First-principles data

Crystal	Functional	Remark	Result
co-substituted Cu6Sn5 (Ag on 6/12 Cu sites, Zn on 5/10 Sn sites)	r²SCAN	it fails the test of stability	relative volume of formation 1.29 %; formation enthalpy 0.0316 eV/atom; reaction energy for formation from competing phases 0.096 eV/atom
Cu7In3 with Al on 2 of 12 In sites	r²SCAN	-	relative volume of formation -8.62 %; formation enthalpy -0.0628 eV/atom; reaction energy for formation from competing phases 0.0074 eV/atom
AuSn with Co on 2 of 10 Au sites	r²SCAN	-	relative volume of formation -1.54 %; formation enthalpy -0.1429 eV/atom; reaction energy for formation from competing phases 0.0241 eV/atom
Ni-alloyed AuSn2 (Ni site fraction 2/8 on the Au sublattice)	r²SCAN	-	relative volume of formation -0.189 %; formation enthalpy -0.163 eV/atom; reaction energy for formation from competing phases 0.013 eV/atom
Ag3Sn with Pt on 7 of 18 Ag sites	r²SCAN	it fails the test of stability	relative volume of formation -6.23 %; formation enthalpy -0.193 eV/atom; reaction energy for formation from competing phases 0.15 eV/atom
Au5Sn with Pd on 8 of 20 Au sites	r²SCAN	-	relative volume of formation -6.25 %; formation enthalpy -0.232 eV/atom; reaction energy for formation from competing phases 0.057 eV/atom
Bi-alloyed NiSb2 (Bi site fraction 3/16 on the Sb sublattice)	r²SCAN	-	relative volume of formation -14.2 %; formation enthalpy -0.150 eV/atom; reaction energy for formation from competing phases 0.035 eV/atom
Pd2In with Ag on 6 of 16 Pd sites and Zn on 4 of 8 In sites	r²SCAN	it fails the test of stability	relative volume of formation -7.01 %; formation enthalpy -0.379 eV/atom; reaction energy for formation from competing phases 0.065 eV/atom
Sb-alloyed Cu9In4 (Sb site fraction 3/16 on the In sublattice)	r²SCAN	it fails the test of stability	relative volume of formation -9.95 %; formation enthalpy 0.0176 eV/atom; reaction energy for formation from competing phases 0.070 eV/atom
co-substituted Au2Pb (Fe on 8/16 Au sites, Zn on 1/8 Pb sites)	r²SCAN	it fails the test of stability	relative volume of formation -2.15 %; formation enthalpy 0.162 eV/atom; reaction energy for formation from competing phases 0.23 eV/atom
pure Pd5Bi2	r²SCAN	-	relative volume of formation -14.8 %; formation enthalpy -179.9 kJ/mol; reaction energy for formation from competing phases -5.60 kJ/mol; modulus of elasticity 79.9 GPa; bulk modulus of elasticity 124 GPa; modulus of rigidity (G) 29 GPa
Pd3In7 with Au on 1 of 6 Pd sites and Zn on 3 of 14 In sites	r²SCAN	it fails the test of stability	relative volume of formation -2.90 %; formation enthalpy -0.364 eV/atom; reaction energy for formation from competing phases 0.053 eV/atom
AgZn	r²SCAN	-	relative volume of formation -2.30 %; formation enthalpy -5.98 kJ/mol; reaction energy for formation from competing phases -0.40 kJ/mol
Pd-alloyed Ni2In3 (Pd site fraction 4/8 on the Ni sublattice)	r²SCAN	-	relative volume of formation -9.87 %; formation enthalpy -0.386 eV/atom; reaction energy for formation from competing phases 0.0065 eV/atom
pure AgIn2	r²SCAN	-	relative volume of formation -3.84 %; formation enthalpy -12.63 kJ/mol; reaction energy for formation from competing phases -4.83 kJ/mol; modulus of elasticity 51.000 GPa; bulk modulus of elasticity 61.4 GPa; modulus of rigidity (G) 18.7 GPa
pure CuGa2	r²SCAN	-	relative volume of formation -8.57 %; formation enthalpy -22.68 kJ/mol; reaction energy for formation from competing phases -6.3 kJ/mol; modulus of elasticity 113 GPa; bulk modulus of elasticity 95 GPa; modulus of rigidity (G) 43 GPa